α-Al
functional: GGA-PBE
unit cell volume: 65.12 Å³
number of atoms in the cell: 4

monoclinic Nb6C5 in C2/m
functional: r2SCAN meta-GGA
unit cell volume (Z = 2): 268.8 Å³

As4CdGa4Se in R3m
functional: GGA-PBE
cell volume (hexagonal axes): 744.6 Å³
number of formula units Z: 3

zinc-blende GaAs in F-43m
functional: GGA-PBE
unit cell volume (8 atoms): 189.9 Å³

Z-phase CrNTa
functional: HSE06 hybrid DFT
conventional cell volume: 65.34 Å³
number of atoms in the cell: 6

LiInTe2 in I-42d
functional: HSE06+D3
conventional cell volume (Z = 4): 492.8 Å³

Al3CoSi2Y3 in P-62m
functional: SevenNet-0 (machine-learned potential)
unit cell volume (9 atoms): 172.0 Å³
volume per atom: 19.11 Å³

NiO8Rh3 in Immm
functional: r2SCAN meta-GGA
unit-cell volume: 241.9 Å³
number of atoms in the cell: 24

CdSiSb2 in I-42d
functional: r2SCAN+rVV10
unit-cell volume: 478.4 Å³
number of atoms in the cell: 16

infinite-layer CaCuO2
functional: MACE-MPA-0 (machine-learned potential)
volume of the conventional unit cell: 48.39 Å³
number of atoms in the cell: 4
volume per atom: 12.10 Å³

I2O2Sr2Zn in I4/mmm
functional: r2SCAN+rVV10
unit cell volume (14 atoms): 325.8 Å³
volume per atom: 23.27 Å³

Cl2IK in Amm2
functional: r2SCAN meta-GGA
unit cell volume (Z = 2): 312.6 Å³

Co3Nb4Ni in Amm2
functional: HSE06 hybrid DFT
conventional cell volume (Z = 2): 222.1 Å³

Ga2Sb in P63/mmc
functional: rev-vdW-DF2
volume of the unit cell (Z = 2): 139.6 Å³

CaHfO6PbTi in I-4
functional: MACE-MPA-0 (machine-learned potential)
volume of the unit cell (20 atoms): 256.9 Å³
volume per atom: 12.85 Å³

O12Sr4Ti3Zr in Pmmm
functional: r2SCAN meta-GGA
volume of the unit cell: 251.4 Å³
number of formula units Z: 1

Cu3Hf2Rh in P4mm
functional: r2SCAN meta-GGA
unit cell volume: 91.26 Å³
number of formula units Z: 1

wurtzite AlAs in P63mc
functional: GGA-PBEsol
cell volume (Z = 2): 91.58 Å³

H2I3U in C2/m
functional: r2SCAN+rVV10
volume of the unit cell: 858.0 Å³
number of atoms in the cell: 24

ordered TaPtSe2.5Te1.5 in P3m1
functional: r2SCAN+rVV10
cell volume (12 atoms): 289.9 Å³
volume per atom: 24.15 Å³

F6SrZr in R-3
functional: GGA-PBEsol
volume of the conventional unit cell (hexagonal axes, Z = 3): 516.4 Å³

GeC7 in P-43m
functional: GGA-PBEsol
unit cell volume: 56.61 Å³
number of atoms in the cell: 8

AsBiSe3 in R3m
functional: rev-vdW-DF2
volume of the conventional unit cell (hexagonal axes, Z = 3): 388.5 Å³
volume per atom: 25.90 Å³

HfO8Pb3 in Immm
functional: SCAN+rVV10
conventional cell volume (Z = 2): 324.3 Å³